Calculated properties

Task: estimate the PBE result for iridium vanadium niobium oxide (IrV2NbO8) [C2/m, #12].
Answer: cell volume 258.2 Å³ and number of formula units Z 2

Task: estimate the r²SCAN result for Hf2SiGe [Pmc21].
Answer: unit cell volume 139.5 Å³ and number of formula units Z 2

Task: estimate the PET-MAD-S 1.6+D3(BJ) (machine-learned potential) result for wurtzite CdTe [P63mc].
Answer: volume of the conventional unit cell (4 atoms) 138.2 Å³

Q: What does r²SCAN give for Ga3B4Sb7 [R3m, #160]?
A: The conventional cell volume (hexagonal axes, 42 atoms) is 943.7 Å³.

Q: What does PET-OMat-S+D3(BJ) (machine-learned potential) give for Sr3SSe2 [P-6m2, #187]?
A: The unit-cell volume is 349.4 Å³ and the number of formula units Z is 2.

Q: What does PBE give for sodium germanide (Na3Ge) [P63/mmc, #194]?
A: The unit cell volume is 223.2 Å³ and the number of atoms in the cell is 8.

Q: What does HSE06 give for beryllium gallium oxide (BeGa2O4) [Pnma, #62]?
A: The unit cell volume (Z = 4) is 252.0 Å³.

Task: estimate the r²SCAN result for intermetallic Ti2RuCu [P4/mmm, #123].
Answer: unit cell volume 57.30 Å³, number of formula units Z 1 and volume per atom 14.33 Å³

Task: estimate the PBEsol result for In2GaAlSbAs3 [Cm].
Answer: unit-cell volume 430.7 Å³ and number of atoms in the cell 16

Task: estimate the r²SCAN result for zirconium silicate [P321, #150].
Answer: conventional cell volume 243.1 Å³ and number of formula units Z 2

Q: What does r2SCAN+rVV10 give for In5Se5Cl [P21/m, #11]?
A: The unit cell volume (Z = 2) is 581.2 Å³ and the volume per atom is 26.42 Å³.

Q: What does r²SCAN give for Rb2WClI3Br2 [Cm]?
A: The cell volume is 658.7 Å³ and the number of formula units Z is 2.

Task: estimate the PBEsol result for Zr4Zn2ON [Amm2, #38].
Answer: unit cell volume (16 atoms) 241.8 Å³

Q: What does MACE-MPA-0 (machine-learned potential) give for TiPdSi [P-62m]?
A: The unit cell volume (Z = 3) is 133.7 Å³.

Q: What does r²SCAN give for LiCdPSe4 [I-4, #82]?
A: The conventional cell volume is 380.9 Å³ and the number of atoms in the cell is 14.

Q: What does PET-OMAD-S (machine-learned potential) give for Ag2CdSiSTe3 [Cm, #8]?
A: The unit cell volume (Z = 2) is 449.2 Å³.

Q: What does PET-OMAD-S (machine-learned potential) give for GaB2N2As [P3m1, #156]?
A: The conventional cell volume is 61.76 Å³, the number of atoms in the cell is 6 and the volume per atom is 10.29 Å³.

Q: What does PET-OMat-S (machine-learned potential) give for indium iron oxide (InFe3O6) [R3, #146]?
A: The volume of the conventional unit cell (hexagonal axes) is 336.3 Å³ and the number of formula units Z is 3.

Q: What does optPBE-vdW give for zirconium aluminum gallium selenide (Zr6AlGaSe2) [Amm2, #38]?
A: The unit cell volume is 433.5 Å³ and the number of formula units Z is 2.

Q: What does r²SCAN give for intermetallic Zr8Pt2InGa5 [I4/mmm, #139]?
A: The unit-cell volume is 605.3 Å³ and the number of formula units Z is 2.

Task: estimate the r2SCANh result for Sr15CaGe16O48 [Fm-3m, #225].
Answer: unit cell volume 3472 Å³ and number of formula units Z 4

Task: estimate the MS2 result for zinc cadmium mercury sulfide (Zn3Cd2HgS6) [Pm, #6].
Answer: cell volume (Z = 1) 269.2 Å³ and volume per atom 22.43 Å³

Task: estimate the SevenNet-0 (machine-learned potential) result for intermetallic Co2NiAl3 [P3m1, #156].
Answer: volume of the unit cell 81.31 Å³ and number of formula units Z 1

Task: estimate the r²SCAN result for intermetallic Hf3TaNi2 [Fmm2, #42].
Answer: unit cell volume 408.1 Å³, number of formula units Z 4 and volume per atom 17.01 Å³